With DFT (r2SCAN), we obtain for Fe3Ge in I4/mmm a R(450 nm) of 49 %, a R(550 nm) of 49 %, a R(633 nm) of 55 % and a R(650 nm) of 56 %.